Simulation summary

## cubic In2Ir (Fm-3m)
DFT-PBEsol results
frequency of the lowest Γ-point optical mode (negative values denote imaginary frequencies): 146.8 cm-1
directionally averaged linear coefficient of thermal expansion (CTE) at 300 K: 9.396 ppm/°C
Grüneisen parameter at 300 K: 1.779
Cp(300 K): 74.73 J/(mol K)
entropy S at T = 298.15 K: 123.84 J/(mol K)

## rhombohedral VMgBr6 (R-3), (0001)-plane biaxial strain: +3%, cell clamped out of plane
PBEsol+DMFT results
Sommerfeld coefficient: 82.96 mJ/(mol K²)